* Cu₂In₂SiS₆ (space group Cc): r2SCAN + SOC (remark: The undoped crystal's own electrons and holes change the coefficient by 10 μV/K or more up to 10¹⁸ per cm³ at 600 K and up to 10¹⁹ at 900 K, and the second set's often at heavier doping and lower temperature too. Those values, of which some even have their sign reversed, hang on the gap, and on giving electrons and holes the same relaxation time. r2SCAN usually makes a gap too narrow. HSE06 gives these bands a gap of 1.69 eV) σ/τ (undoped, best-conducting axis, 600 K) 0.0042 ×10¹⁸ per Ω m s, σ/τ (undoped, best-conducting axis, 900 K) 0.098 ×10¹⁸ per Ω m s, second-largest principal value of intrinsic σ/τ at 600 K 0.0036 ×10¹⁸ per Ω m s, second-largest principal value of intrinsic σ/τ at 900 K 0.083 ×10¹⁸ per Ω m s, undoped σ/τ along the least conducting axis at 600 K 0.0035 ×10¹⁸ per Ω m s, undoped σ/τ along the least conducting axis at 900 K 0.083 ×10¹⁸ per Ω m s
* AlGeS (space group R-3m): HSE06 + SOC σ_aa/τ at zero doping and T = 600 K 0.0073 ×10¹⁸ per Ω m s, σ_aa/τ at zero doping and T = 900 K 0.15 ×10¹⁸ per Ω m s, σ_c/τ (undoped, 600 K) 0.0012 ×10¹⁸ per Ω m s, σ_c/τ (undoped, 900 K) 0.024 ×10¹⁸ per Ω m s
* Ag₂SnSe₃ (space group Imm2): r2SCAN + SOC (remark: The undoped crystal's own electrons and holes change the coefficient by 10 μV/K or more up to 10²⁰ per cm³ at 300 K, up to 10²⁰ at 600 K and up to 10²⁰ at 900 K, and the second set's often at heavier doping and lower temperature too. Those values, of which some even have their sign reversed, hang on the overlap, and on giving electrons and holes the same relaxation time. r2SCAN can close a real gap) σ_aa/τ at zero doping and T = 300 K 5.5 ×10¹⁸ per Ω m s, σ_aa/τ at zero doping and T = 600 K 11 ×10¹⁸ per Ω m s, σ_aa/τ at zero doping and T = 900 K 19 ×10¹⁸ per Ω m s, intrinsic electrical conductivity in the b direction divided by the relaxation time at 300 K 0.97 ×10¹⁸ per Ω m s, intrinsic electrical conductivity in the b direction divided by the relaxation time at 600 K 2.1 ×10¹⁸ per Ω m s, intrinsic electrical conductivity in the b direction divided by the relaxation time at 900 K 3.2 ×10¹⁸ per Ω m s
* Ca₂As (space group I4/mmm): HSE06 + SOC σ/τ at zero doping and T = 300 K 0.0029 ×10¹⁸ per Ω m s, σ/τ at zero doping and T = 600 K 0.29 ×10¹⁸ per Ω m s, σ/τ at zero doping and T = 900 K 1.5 ×10¹⁸ per Ω m s
* NbP (space group I4₁md): r2SCAN + SOC (remark: The undoped crystal's own electrons and holes change the coefficient by 10 μV/K or more up to 10²⁰ per cm³ at 300 K, up to 10²⁰ at 600 K and up to 10²¹ at 900 K, and the second set's often at heavier doping and lower temperature too. Those values, of which some even have their sign reversed, hang on the overlap, and on giving electrons and holes the same relaxation time. r2SCAN can close a real gap. HSE06 gives these bands no gap) σ/τ at zero doping and T = 300 K 28 ×10¹⁸ per Ω m s, σ/τ at zero doping and T = 600 K 42 ×10¹⁸ per Ω m s, σ/τ at zero doping and T = 900 K 58 ×10¹⁸ per Ω m s
* Cu2HgSiTe3S (space group Cm): HSE06 + SOC σ/τ (undoped, best-conducting axis, 600 K) 0.0041 ×10¹⁸ per Ω m s, σ/τ (undoped, best-conducting axis, 900 K) 0.077 ×10¹⁸ per Ω m s, second-largest principal value of intrinsic σ/τ at 600 K 0.0027 ×10¹⁸ per Ω m s, second-largest principal value of intrinsic σ/τ at 900 K 0.054 ×10¹⁸ per Ω m s, undoped σ/τ along the least conducting axis at 600 K 0.0019 ×10¹⁸ per Ω m s, undoped σ/τ along the least conducting axis at 900 K 0.038 ×10¹⁸ per Ω m s
* half-Heusler ZrRhSb: HSE06 + SOC σ/τ at zero doping and T = 900 K 0.0016 ×10¹⁸ per Ω m s
* MgCd₄O₅ (space group I4/m): HSE06 + SOC σ/τ at zero doping and T = 900 K 0.0043 ×10¹⁸ per Ω m s
* CuPtRhS₄ (space group Imma): r2SCAN + SOC (remark: The undoped crystal's own electrons and holes change the coefficient by 10 μV/K or more up to 10¹⁹ per cm³ at 600 K and up to 10²⁰ at 900 K, and the second set's often at heavier doping and lower temperature too. Those values, of which some even have their sign reversed, hang on the gap, and on giving electrons and holes the same relaxation time. r2SCAN usually makes a gap too narrow. HSE06 gives these bands a gap of 1.32 eV) σ_aa/τ at zero doping and T = 600 K 0.043 ×10¹⁸ per Ω m s, σ_aa/τ at zero doping and T = 900 K 0.62 ×10¹⁸ per Ω m s, intrinsic electrical conductivity in the b direction divided by the relaxation time at 600 K 0.039 ×10¹⁸ per Ω m s, intrinsic electrical conductivity in the b direction divided by the relaxation time at 900 K 0.59 ×10¹⁸ per Ω m s, σ_c/τ (undoped, 600 K) 0.033 ×10¹⁸ per Ω m s, σ_c/τ (undoped, 900 K) 0.50 ×10¹⁸ per Ω m s
* Tb2SnS5 (space group Pbam): HSE06 σ/τ at zero doping and T = 600 K 0.00073 ×10¹⁸ per Ω m s, σ/τ at zero doping and T = 900 K 0.028 ×10¹⁸ per Ω m s